[DFT (PBEsol)] MnNi5Ga6 (space group Immm), biaxially strained by +2% in the (001) plane (remark: not the ground state): N(E) within ~0.4 eV of E_F = 0.571 states/eV per atom, spin polarisation in the vicinity of the Fermi level = -6.38 %, maximum spin magnetic moment on a single atom = 2.136 μ_B, E_strain = 6.467 meV atom⁻¹, average in-plane stress (tensile positive) = 4.128 GPa
[vdW-DF-cx] CrAl4 (space group I4/m), ISPIN = 1: N(E) within ~0.4 eV of E_F = 0.552 states/eV per atom
[DFT (PBEsol)] LaCr2Si2C (space group P4/mmm), neutral silicon on the chromium site (SiCr), 24 atoms/cell: N(E) within ~0.4 eV of E_F = 0.625 states/eV per atom, spin polarisation in the vicinity of the Fermi level = 6.27 %, total magnetization of the cell = 2.338 μ_B, maximum spin magnetic moment on a single atom = 0.661 μ_B
[r2SCAN+rVV10] Pb3TeSe8 (space group R-3m): N(E) within ~0.4 eV of E_F = 0.520 states/eV per atom